Simulation summary

r²SCAN+D3 predicts that CrAs (Pnma) has a polycrystalline shear modulus G of 70.2 GPa, an isotropic Young's modulus of 173 GPa, a Poisson coefficient ν in the isotropic approximation of 0.233, a second-order elastic constant C11 of 188 GPa, a second-order elastic constant C12 of 74.5 GPa and a second-order elastic constant C13 of 73.7 GPa.

r2SCAN gives C15 TaV2 (biaxially strained by -1.6% in the (111) plane) a lowest zone-centre optic mode frequency (negative when imaginary) of 158.2 cm^-1.